Hf3VZn8 [R3m]
functional: r2SCAN
energy above hull: 3 meV/atom
cohesive energy: 3.22 eV/atom
states at Fermi level: 0.32 per eV per atom
unenhanced Sommerfeld coefficient: 9.1 mJ/(mol K²)
density: 9.85 g/cm³
formation energy with spin-orbit coupling: -0.255 eV/atom

MgRh2IrC [P4/mmm]
functional: r2SCAN
energy above hull: 55 meV/atom
cohesive energy: 5.66 eV/atom
states at Fermi level: 0.62 per eV per atom
unenhanced Sommerfeld coefficient: 7.30 mJ/(mol K²)
density: 10.89 g/cm³
formation energy with spin-orbit coupling: -0.185 eV/atom

BaRh2Ge2 [Fddd]
functional: r2SCAN
energy above hull: 51 meV/atom
cohesive energy: 4.91 eV/atom
states at Fermi level: 0.56 per eV per atom
unenhanced Sommerfeld coefficient: 6.55 mJ/(mol K²)
density: 7.43 g/cm³

MoRhPd2 [P4mm]
functional: r2SCAN
energy above hull: 50 meV/atom
cohesive energy: 4.92 eV/atom
states at Fermi level: 0.81 per eV per atom
unenhanced Sommerfeld coefficient: 7.68 mJ/(mol K²)
density: 11.6 g/cm³

Y3RhIr2 [P4/mmm]
functional: r2SCAN
energy above hull: 11 meV/atom
cohesive energy: 6.21 eV/atom
states at Fermi level: 0.30 per eV per atom
unenhanced Sommerfeld coefficient: 4.26 mJ/(mol K²)
density: 10.46 g/cm³
formation energy with spin-orbit coupling: -0.852 eV/atom

SrY4Mg5 [P4/mmm]
functional: r2SCAN
energy above hull: 14 meV/atom
cohesive energy: 2.78 eV/atom
states at Fermi level: 0.86 per eV per atom
unenhanced Sommerfeld coefficient: 20.3 mJ/(mol K²)
density: 3.20 g/cm³

ZrTiAg [I4mm]
functional: r2SCAN
energy above hull: 30 meV/atom
cohesive energy: 4.47 eV/atom
states at Fermi level: 0.50 per eV per atom
unenhanced Sommerfeld coefficient: 3.57 mJ/(mol K²)
density: 7.14 g/cm³

NdAu2Si2 [I4/mmm]
functional: r2SCAN
remark: 4f levels left out
energy above hull: 0.0 meV/atom
states at Fermi level: 0.24 per eV per atom
unenhanced Sommerfeld coefficient: 2.80 mJ/(mol K²)
density: 10.38 g/cm³
formation energy with spin-orbit coupling: -0.656 eV/atom

Ti8Bi2Te [C2/m]
functional: r2SCAN
energy above hull: 79 meV/atom
cohesive energy: 4.25 eV/atom
states at Fermi level: 0.62 per eV per atom
unenhanced Sommerfeld coefficient: 16.1 mJ/(mol K²)
density: 7.46 g/cm³
formation energy with spin-orbit coupling: -0.194 eV/atom

Ti10Ge3Si3 [P-62m]
functional: r2SCAN
energy above hull: 2 meV/atom
cohesive energy: 5.30 eV/atom
states at Fermi level: 0.51 per eV per atom
unenhanced Sommerfeld coefficient: 19.4 mJ/(mol K²)
density: 5.17 g/cm³

Ca2RhIr2 [Immm]
functional: r2SCAN
energy above hull: 45 meV/atom
cohesive energy: 5.21 eV/atom
states at Fermi level: 0.40 per eV per atom
unenhanced Sommerfeld coefficient: 4.70 mJ/(mol K²)
density: 9.16 g/cm³
formation energy with spin-orbit coupling: -0.432 eV/atom

Ba2Mg15Al2 [R-3m]
functional: r2SCAN
energy above hull: 27 meV/atom
cohesive energy: 2.01 eV/atom
states at Fermi level: 0.32 per eV per atom
unenhanced Sommerfeld coefficient: 14.2 mJ/(mol K²)
density: 2.37 g/cm³

Mg6Rh2Ag [P-3m1]
functional: r2SCAN
energy above hull: 46 meV/atom
cohesive energy: 2.96 eV/atom
states at Fermi level: 0.48 per eV per atom
unenhanced Sommerfeld coefficient: 10.17 mJ/(mol K²)
density: 4.93 g/cm³

MnRhAu2 [P4/mmm]
functional: r2SCAN
energy above hull: 13 meV/atom
cohesive energy: 4.10 eV/atom
states at Fermi level: 0.54 per eV per atom
unenhanced Sommerfeld coefficient: 5.04 mJ/(mol K²)
density: 14.52 g/cm³
formation energy with spin-orbit coupling: -0.243 eV/atom

Ca6Ag3Sn5 [Cm]
functional: r2SCAN
energy above hull: 17 meV/atom
cohesive energy: 3.29 eV/atom
states at Fermi level: 0.39 per eV per atom
unenhanced Sommerfeld coefficient: 12.9 mJ/(mol K²)
density: 4.98 g/cm³
formation energy with spin-orbit coupling: -0.620 eV/atom

Sc3Fe8Al [R3m]
functional: r2SCAN
energy above hull: 33 meV/atom
cohesive energy: 4.57 eV/atom
states at Fermi level: 0.56 per eV per atom
unenhanced Sommerfeld coefficient: 15.7 mJ/(mol K²)
density: 5.94 g/cm³